Calculations on a P-on-S substitution in 1T-TiS₂ (in the growth that favours it most) with r²SCAN+rVV10 with HSE06 band edges (remark: further charges may be stable) yield a formation energy with Fermi level at valence band top (charge +1) of 1.68 eV and a formation energy with Fermi level at valence band top (charge -1) of 1.74 eV.

With r²SCAN with HSE06 band edges, we obtain for a N-on-Se substitution in Zn₂SeS in P4̄m2, tetragonal (in the growth that favours it most) a formation energy with Fermi level at valence band top (charge +1) of 3.17 eV, a formation energy with Fermi level at valence band top (charge 0) of 2.83 eV and a formation energy with Fermi level at valence band top (charge -1) of 2.93 eV.

Calculations on a La-on-Sr substitution in CaFe2O4-type Sc₂SrO₄ (in the growth that favours it most) with r²SCAN with HSE06 band edges (remark: further charges may be stable) yield a formation energy with Fermi level at valence band top (charge +1) of -4.07 eV.

Calculations on O on P's site in GaAlP2 in P-4m2 (in the growth that favours it most) with r²SCAN with HSE06 band edges yield a formation energy with Fermi level at valence band top (charge +1) of 1.34 eV, a formation energy with Fermi level at valence band top (charge -1) of 4.35 eV and a formation energy with Fermi level at valence band top (charge -2) of 7.16 eV.

With r²SCAN with HSE06 band edges, we obtain for a Sn vacancy in SnCaSr in Pnma, orthorhombic (in the growth that favours it most) (remark: further charges may be stable) a formation energy with Fermi level at valence band top (charge +3) of 0.35 eV, a formation energy with Fermi level at valence band top (charge +2) of 0.01 eV and a formation energy with Fermi level at valence band top (charge +1) of 0.40 eV.

With r²SCAN+rVV10 with HSE06 band edges, we obtain for a native Ca interstitial in Ca₃SrTe₄ in Cmmm, orthorhombic (in the growth that favours it most) (remark: further charges may be stable) a formation energy with Fermi level at valence band top (charge +2) of -0.84 eV, a formation energy with Fermi level at valence band top (charge +1) of 1.30 eV and a formation energy with Fermi level at valence band top (charge 0) of 3.57 eV.

Calculations on C on O's site in LiTa3O8 in C2/c (site 8f at 0.12 0.32 0.08, in the growth that favours it most) with r²SCAN with HSE06 band edges yield a formation energy with Fermi level at valence band top (charge +4) of -7.38 eV, a formation energy with Fermi level at valence band top (charge +3) of -4.59 eV, a formation energy with Fermi level at valence band top (charge +2) of -2.03 eV, a formation energy with Fermi level at valence band top (charge +1) of 1.04 eV, a formation energy with Fermi level at valence band top (charge -1) of 8.21 eV and a formation energy with Fermi level at valence band top (charge -2) of 11.26 eV.

Calculations on an In-on-Cd substitution in SnCd₂SiP₄ in I4̄, tetragonal (site 2a at 0 0 0, in the growth that favours it most) with r²SCAN with HSE06 band edges yield a formation energy with Fermi level at valence band top (charge +1) of -0.85 eV, a formation energy with Fermi level at valence band top (charge 0) of 1.09 eV and a formation energy with Fermi level at valence band top (charge -1) of 3.31 eV.

Calculations on a La-on-Sr substitution in WSr₃N₄ in Pmn2₁, orthorhombic (site 4b at 0.24 0.33 0.5, in the growth that favours it most) with r²SCAN with HSE06 band edges yield a formation energy with Fermi level at valence band top (charge +1) of -1.75 eV and a formation energy with Fermi level at valence band top (charge 0) of 1.12 eV.

Calculations on Li on Ge's site in Li2CaGeO4 in I-42m (in the growth that favours it most) with r²SCAN with HSE06 band edges yield a formation energy with Fermi level at valence band top (charge +3) of 1.18 eV, a formation energy with Fermi level at valence band top (charge +2) of 1.60 eV, a formation energy with Fermi level at valence band top (charge 0) of 4.46 eV, a formation energy with Fermi level at valence band top (charge -1) of 6.50 eV, a formation energy with Fermi level at valence band top (charge -2) of 8.86 eV and a formation energy with Fermi level at valence band top (charge -3) of 12.57 eV.

With r²SCAN+rVV10 with HSE06 band edges, we obtain for a Cr-on-In substitution in In₂AsP in P4̄m2, tetragonal (in the growth that favours it most) a formation energy with Fermi level at valence band top (charge +1) of 1.31 eV, a formation energy with Fermi level at valence band top (charge 0) of 1.54 eV, a formation energy with Fermi level at valence band top (charge -1) of 2.46 eV and a formation energy with Fermi level at valence band top (charge -2) of 4.02 eV.

Calculations on a Sb-on-Cs antisite in CsSbF₄ in Pbam, orthorhombic (site 4g at 0.09 0.12 0, in the growth that favours it most) with r²SCAN with HSE06 band edges (remark: From another starting structure this defect rearranged the whole cell, so a lower form exists, its energies are upper limits, and its levels may be wrong) yield a formation energy with Fermi level at valence band top (charge -3) of 14.11 eV and a formation energy with Fermi level at valence band top (charge -4) of 17.95 eV.